Calculated properties

DFT (r2SCAN) gives hexagonal RbSnAs [P6_3mc, #186] (gap: own, wavelength: 589, thickness: 500) a theoretical height of the onset of absorption above the band gap of 0.27 eV, a theoretical Kane energy of the transition across the least direct gap of 1.59 eV, a spread of the onset of absorption between polarisations of 0.80 eV, an absorption coefficient at 589 nm of 16.81 per μm, a limiting solar efficiency of a film 500 nm thick of 13.8 % and a refractive index at 589 nm of 3.88. PBE+D3(BJ) gives a free-standing 2D crystal of monoclinic ordered Hf0.5Zr0.5S2 [C2/m, #12] (number of layers: 2) a cleavage energy of 0.42 J/m2.